First-principles data

compound	symmetry	functional	electron band mass [m_e]
Na2PdO3	C2/m, no. 12	r2SCAN+D3(BJ)-ATM	1.38
As2TeSeI2	Pm, no. 6	r2SCAN+rVV10	0.30